* AlI₆Y [Fdd2]: r²SCAN+rVV10 bulk modulus 14 GPa
* melilite-type Ge₂OS₆Sr₂Zn: r2SCAN bulk modulus 50 GPa
* MnFePt2Ni4 [C222]: PET-OMat-S (machine-learned potential) bulk modulus 44 GPa
* CuNi₃Pt₂ [P4/mmm]: PBEsol bulk modulus 230 GPa
* AlIrLa [Pnma]: r2SCAN bulk modulus 94 GPa
* CuNi₆Zn₂ [C2/m]: r2SCAN bulk modulus 190 GPa
* B₅La₂Ru₃ [C2]: r2SCAN bulk modulus 158 GPa
* MnO₆PdPt [P312]: rev-vdW-DF2 bulk modulus 72 GPa
* C₁₄H₁₂N₄PbS₂ [Pc]: r²SCAN+rVV10 bulk modulus 14 GPa
* Al₂Hf₃ [P4₂/mnm]: r2SCAN bulk modulus 122 GPa
* GaMg₂Ni₃ [P6₃/mmc]: r2SCAN bulk modulus 126 GPa
* NiAlCr4S8 [F-43m]: r2SCAN bulk modulus 95 GPa
* GaMn₂ [Pnma]: r2SCAN bulk modulus 77 GPa
* O₄OsSb [P2₁/m]: r2SCAN bulk modulus 123 GPa
* Au₄PdSn [C2/m]: HSE06 bulk modulus 134 GPa
* Ca2ZrIr3 [P63/mmc]: r2SCAN bulk modulus 137 GPa